Calculated properties

Formula	Symmetry	System	Method	Absolute Seebeck coefficient S(T = 600 K) at doping level N = 1e+18 cm⁻³ [μV/K]	Absolute Seebeck coefficient S(T = 600 K) at doping level N = 1e+19 cm⁻³ [μV/K]	Absolute Seebeck coefficient S(T = 600 K) at doping level N = 1e+20 cm⁻³ [μV/K]	Absolute Seebeck coefficient S(T = 600 K) at doping level N = 1e+21 cm⁻³ [μV/K]
Ba4InTaO8	Cmmm	negative charge carriers (e⁻)	HSE06+SOC	-572	-377	-204	-81
Cu(C4H4N2)(SCN)	P21	hole carriers	HSE06+SOC	668	470	276	121